First-principles data

Formula & Case & Theory & Remark & Result \\
\hline
NbN(100) (Fm$\bar{3}$m) contact on CaPtO$_3$(011) (Cmcm) & - & r2SCAN+rVV10 with HSE06 band edges & this method failed a lab check: a barrier's change between two metals on one substrate & Schottky barrier height for electrons 1.23 eV; Schottky barrier height for holes 1.87 eV \\
P in place of Si at the interface of Ti3SiC2(0001) on 4H-SiC(0001) & 3.05×10¹⁴ per cm² & HSE06 & the cell has a built-in field; an idealized interface; the same calculation in r2SCAN failed its lab check on Si and Ge & n-type SBH 0.51 eV; Schottky barrier height for holes 2.62 eV \\
CoSi/AlGaN$_2$(0001) & - & r2SCAN with HSE06 band edges & this method failed its lab check & Schottky barrier height for electrons 0.74 eV; Schottky barrier height for holes 3.45 eV \\
Cmcm YGe3(010) on P4mm BaTiO3(100) & - & r2SCAN+rVV10 with HSE06 band edges & this method failed a lab check: a barrier's change between two metals on one substrate & Schottky barrier height for electrons 0.06 eV; Schottky barrier height for holes 3.22 eV \\